Simulation summary

* MgZn2O3 (Immm, no. 71): r2SCAN volume of the conventional unit cell 115.0 Å³, number of atoms in the cell 12
* C15 Pt2La (Fd-3m, no. 227): PBEsol cell volume (Z = 8) 464.3 Å³
* SrHg2Tl (Fm-3m, no. 225): r2SCAN unit cell volume (Z = 4) 444.2 Å³
* Cd5PbSe4Te2 (P3m1, no. 156): PBEsol unit cell volume (Z = 1) 380.4 Å³, volume per atom 31.70 Å³
* CaWN2 (P2_1/m, no. 11): r2SCAN volume of the unit cell 92.08 Å³, number of formula units Z 2
* Y2Sc (Cmcm, no. 63): HSE06 unit cell volume (12 atoms) 369.4 Å³
* MnP-type palladium monogermanide: PET-OMAD-S (machine-learned potential) unit cell volume (8 atoms) 126.5 Å³
* Rb2MgHgF6 (Fm-3m): HSE06 conventional cell volume (40 atoms) 640.3 Å³
* MgCdSe2 (P3m1, no. 156): PBE volume of the conventional unit cell 113.4 Å³, number of formula units Z 1
* TaCu (P-6m2, no. 187): MACE-MPA-0 (machine-learned potential) volume of the conventional unit cell (Z = 1) 30.46 Å³
* CrB-type ScSi (Cmcm): r2SCAN cell volume V (Z = 4) 144.6 Å³
* TiHfSiN (R3m, no. 160): PBEsol unit cell volume (hexagonal axes) 162.2 Å³, number of atoms in the cell 12